As measured, AuZn (Pm-3m) has a linear thermal expansion coefficient of 16.4 10⁻⁶/K (293 K) and a heat capacity of 52.6 J/(mol K) (298 K). According to PET-OMAD-S (machine-learned potential), B2 AuZn has a direction-averaged CLTE at 300 K of 22.98 10⁻⁶/K, a Grüneisen γ(300 K) of 3.391, a heat capacity Cp at 300 K of 52.08 J/(mol K) and a standard entropy at 298.15 K of 94.66 J/(mol K).

According to PBEsol, cubic Ca3Ge2Mg (space group Pn-3m) has a direction-averaged CLTE at 300 K of 16.43 10⁻⁶/K, a Grüneisen γ(300 K) of 1.379, a heat capacity Cp at 300 K of 145.80 J/(mol K) and a standard entropy at 298.15 K of 213.90 J/(mol K).